DFT results

Compound & Space group & Functional & Elastic tensor component C11 [GPa] & Elastic tensor component C12 [GPa] & Elastic tensor component C13 [GPa] & Elastic tensor component C33 [GPa] & Elastic tensor component C44 [GPa] \\
\hline
SnZn3Mg2 & P6_3/mmc, hexagonal & DFT (r2SCAN) & 132 & 41.5 & 33.3 & 62.2 & 16.3 \\